Simulation summary

Pt₅AgP (P4/mmm) by DFT (PBEsol) -> unit cell volume 106.5 Å³, number of atoms in the cell 7